DFT results

1. ZrSiO4 (I41/amd), Al on Si's site next to Y on Zr's site: HSE06 total magnetization for charge state q = 0 2 μB, total magnetization for charge state q = -1 1 μB, total magnetization for charge state q = -2 0 μB
2. w-aluminium nitride, complex of a vacancy on the N sublattice and an interstitial H atom (V_N–H_i): HSE06 total magnetization for charge state q = 0 0 μB, total magnetization for charge state q = -1 1 μB, total magnetization for charge state q = -2 0 μB
3. cubic diamond (carbon), complex of a Ge substitutional and a C interstitial (Ge_C–C_i): HSE06 total magnetization for charge state q = +1 1 μB, total magnetization for charge state q = -1 1 μB
4. wurtzite zinc monoxide, complex of substitutional Cu on the Zn site and an interstitial Li atom (Cu_Zn–Li_i): HSE06 total magnetization for charge state q = +1 1 μB, total magnetization for charge state q = 0 0 μB
5. wurtzite gallium mononitride, complex of substitutional Ge on the Ga site and substitutional S on the N site (GeGa–SN): HSE06 total magnetization for charge state q = +2 0 μB
6. tungstenite (tungsten(IV) sulfide) (P63/mmc), complex of substitutional Cl on the S site and substitutional Re on the W site (ClS–ReW): HSE06 total magnetization for charge state q = +1 1 μB, total magnetization for charge state q = 0 0 μB
7. baddeleyite-type hafnium(IV) oxide, complex of substitutional Mg on the Hf site and substitutional Sc on the Hf site (MgHf–ScHf): HSE06 (remark: the host may rearrange around Mg_Hf–Sc_Hf(+1); another spin is within 0.1 eV) total magnetization for charge state q = +1 2 μB
8. zinc-blende Si0.5Ge0.5, complex of substitutional B on the Si site and substitutional Sn on the Ge site (BSi–SnGe), chemically ordered alloy: HSE06 (remark: B_Si–Sn_Ge(-1) can rearrange into a lower defect) total magnetization for charge state q = -1 0 μB